DFT results

crystal, method, remark, ρ (insulator) [g/cc], optical permittivity of the dielectric
a-Si0.9Ge0.1O2/4H-SiC, r2SCAN, a learned potential made the glass, 2.433, 2.197
a-LaO1.09N0.27/4H-SiC, r2SCAN, a learned potential made the glass, 5.848, 4.735
amorphous P2O5 on 4H-SiC, r2SCAN, a learned potential made the glass, 1.923, 1.993
a-Y0.8Al0.2O1.5/GaN, r2SCAN, a learned potential made the glass, 4.629, 3.567